Calculated properties

r2SCAN+D3(BJ)-ATM run on 3R-copper aluminum oxide, Be-for-Al substitution, 1 out of 7 finished: energy of substitution = 2.96 eV
r2SCAN run on MgHfAu2Si2 (space group No. 187) finished: calculated density = 10.42 g/cm^3, average nearest-neighbor distance = 2.585 Å, cell parameter a = 4.160 Å, c-axis lattice parameter = 6.945 Å, average of the 14 shortest interatomic distances from the Hf site = 3.018 Å
r2SCAN run on AlIr2O6 (space group No. 150) finished: DOS at E_F with SOC = 0.39 per eV per atom, cohesive energy including spin-orbit coupling = 5.26 eV/atom
PBEsol run on Mn3Cu2Zn3 (space group Immm) finished: density of electronic states g(E) within roughly 0.2 eV on either side of the Fermi level = 0.692 states/eV per atom, near-E_F spin polarization = -14.47 %, highest spin magnetic moment among all atomic sites = 3.062 μ_B
HSE06 run on Se2O2F2 (space group No. 5) finished: high-frequency dielectric constant ε_∞ = 3.84, n = 1.96, Δn = 0.417, sub-gap reflectivity R = 0.105, electronic contribution to the polarizability = 10.9 Å³ per formula unit
r2SCAN with HSE06 band edges run on K2Si2O5 (potassium disilicate) (space group No. 9), Al-for-Si substitution, under growth conditions most conducive to the defect, on the 4a site at (0.1, 0.27, 0.22) finished: defect formation enthalpy with the Fermi energy at midgap = 0.81 eV
r2SCAN+rVV10 run on C17H13BrO2Se (space group P-1) finished: electron band mass = 2.20 m0
r2SCAN run on Li2PbO3 (lithium metaplumbate) (space group No. 15) (remark: without LO-TO splitting) finished: highest-frequency Γ mode without LO–TO splitting = 629 1/cm
HSE06 with spin-orbit coupling where it matters, at 300 K run on AgAlSnSe4 (space group I-4) finished: HSE06 electron DOS mass = 0.22 m0
r2SCAN run on Ta9Co8CuGa2Ge7 (space group No. 119) finished: calculated density = 11.33 g/cm^3, E_hull (compound itself excluded from the hull) = 34 meV/atom, energy of cohesion = 5.82 eV/atom
r2SCAN run on ordered Sn0.375Si0.125Ge0.5 (space group No. 25), pressurized to 3 GPa finished: maximum first-shell bond length around silicon = 2.558 Å, ΔV/V = -4.486 %
r2SCAN run on Nd2EuS4 (space group No. 122) (remark: 4f levels left out) finished: calculated Kane energy at the minimum direct band gap = 0.00 eV
HSE06 + spin-orbit coupling run on Ca3AlN3 (space group P21/c), electrons finished: thermopower S with 1e+18 carriers/cm³ at 900 K = -525 μV/K, thermopower S with 1e+19 carriers/cm³ at 900 K = -330 μV/K, thermopower S with 1e+20 carriers/cm³ at 900 K = -162 μV/K, thermopower S with 1e+21 carriers/cm³ at 900 K = -96 μV/K
HSE06 run on K2VCl6 (space group No. 58) finished: calculated smallest direct band-gap energy E_g,dir = 2.33 eV
r2SCAN+rVV10 run on CsPSeS2 (space group No. 71) finished: rms atomic displacement of cesium per Cartesian direction at 298 K = 0.171 Å, rms atomic displacement of phosphorus per Cartesian direction at 298 K = 0.151 Å, rms atomic displacement of selenium per Cartesian direction at 298 K = 0.161 Å, rms atomic displacement of sulfur per Cartesian direction at 298 K = 0.172 Å
OFR2 run on Hf2SnS4Se2 (space group No. 156), pressurized to 2 GPa finished: orientationally averaged effective hole mass (harmonic average) = 0.333 m0